Computed values

TaCu₆Al₅ [Cmmm, orthorhombic], +2.4% biaxial strain in the (001) plane, other dimensions held by DFT-r2SCAN → computed bandgap 0.0 eV
CoNi4Al5 [P3m1], -3.6% biaxial strain in the (0001) plane by DFT-HSE06 → computed bandgap 0.0 eV
Ru₄ZnSi₃ [Im-3m, cubic] by DFT-r2SCAN → computed bandgap 0.0 eV
Ni₆In₂N [P4/mmm, tetragonal] by DFT-r2SCAN → computed bandgap 0.0 eV
AcBiAs₂ [Pm, monoclinic] by DFT-HSE06 → computed bandgap 0.3 eV
MgB12C2 [Imma] by DFT-r2SCAN → computed bandgap 2.4 eV
Ti₃IrCo₂ [P4/mmm, tetragonal] by PBEsol+SOC → computed bandgap 0.0 eV
SrCu₂GeS₄ [I-42m, tetragonal] by DFT-r2SCAN → computed bandgap 1.2 eV; vs experimental value: SrCu2GeS4 (trigonal): band gap = 2.8 eV
NaAgNpCl₆ [P-31c, trigonal] by DFT-HSE06 → computed bandgap 3.1 eV
KMg2Cd2As3 [R-3m] by DFT-HSE06 → computed bandgap 0.8 eV
Li₃MnSbO₆ [C2, monoclinic] by DFT-HSE06 → computed bandgap 4.2 eV
Ag₂CuSeO₄ [Fmmm, orthorhombic] by r2SCAN+rVV10 → computed bandgap 0.0 eV
Ba₂ThHfO₆ [I4/m, tetragonal] by DFT-r2SCAN → computed bandgap 4.7 eV
KNaCrO₄ [P3m1, trigonal] by DFT-HSE06 → computed bandgap 4.5 eV
CaSeO4 [I41/a] by HSE06+D3 → computed bandgap 6.0 eV
TaV(PO₄)₃ [R3c, rhombohedral] by DFT-HSE06 → computed bandgap 2.7 eV
Cu₁₆Cd₇FeO₃₂ [I-4, tetragonal] by r2SCAN+U → computed bandgap 0.0 eV
tetragonal bismuth(III) oxyiodide by HSE06+D3(BJ) → computed bandgap 2.2 eV; vs experimental value: band gap = 1.8 eV
NaTl₅Cl₆ [C2/m, monoclinic] by DFT-HSE06 → computed bandgap 3.3 eV
Hf₂GeAsS₄ [P-3m1, trigonal] by DD-r2SCANH with spin-orbit coupling → computed bandgap 1.0 eV
columbite-type nickel(II) niobate by HSEsol → computed bandgap 4.0 eV; vs experimental value: band gap = 2.2 eV (columbite-type orthorhombic)
Ni₂CuAl [I4/mmm, tetragonal] by mBEEF → computed bandgap 0.0 eV
C₇H₈ClNO₃S [Cc, monoclinic] by r2SCAN+rVV10 → computed bandgap 4.2 eV
Ba₆BiTe₂At₃ [C2/m, monoclinic] by r2SCAN+rVV10 → computed bandgap 0.0 eV